We ran WC on Na3Ag2AuF6 (No. 12) (remark: doubtful: it includes the strain energy of another functional's geometry) and found that its formation energy is -1.78 eV per atom.